Computed values

PRe2 in Pnma by r²SCAN => net magnetic moment 0.00 μB per formula unit
Hg2SbTe in C2/m by r²SCAN => magnetic moment 0.00 μB/formula unit
ThTl in Fm-3m by r²SCAN => magnetic moment 0.00 μB per formula unit
NiO4Sb2 in P42/mbc by r²SCAN => total spin moment per formula unit 0.00 μB
Ga4Ge3N10Zn3 in P1 by HSE06 => magnetic moment per formula unit 0.00 μB
Al28V in I-43m by r²SCAN => total spin moment per formula unit 0.00 μB
MoTc2Ti in Fm-3m by r²SCAN => magnetic moment 0.00 μB/formula unit
Fe2TiSb in Fm-3m by r²SCAN => net magnetic moment per f.u. 0.00 Bohr magnetons
CoFe7Ni5Pd in P4mm by PBEsol (remark: another spin order may be lower) => net moment 23.06 μB/formula unit
Ru3Co in Pmm2 by WC => magnetic moment 0.41 μB per formula unit
Cl6MgNaTi in C2/c by r²SCAN+U => total spin moment 1.00 μB per formula unit
O6Sn2Ti in P42/mnm by r²SCAN+rVV10 => net moment 0.00 μB/formula unit
F11Sc6 in R-3m by r²SCAN+rVV10 => net magnetisation 5.00 μB per formula unit
Al3BaCo2 in Cmcm by r²SCAN => magnetic moment per formula unit 0.00 μB
HfCo6Zn6 in Immm by r²SCAN => net magnetic moment 9.41 μB per formula unit
cobalt phosphosulfide in Pca21 by r²SCAN+rVV10 => magnetic moment per formula unit 0.00 μB